First-principles data

Formula, Space group, Method, Result
TlSe-type TlInSe2, -, GGA-PBEsol, unit cell volume (16 atoms) 431.5 Å³
C4H10N2S4, P21/c, r²SCAN+D3(BJ), unit cell volume (40 atoms) 488.6 Å³; volume per atom 12.22 Å³
C6H11N9O10, P21, r²SCAN+rVV10, unit cell volume (Z = 2) 671.0 Å³
ZnPSe2S, P-1, HSE06+D3, unit cell volume (10 atoms) 222.2 Å³